Computed values

ramsdellite titanium dioxide(100) surface
functional: r2SCAN
surface energy: 0.65 J/m²
observed: TiO2 (rutile, P42/mnm): mean surface energy 2.2 J/m² (anhydrous surface)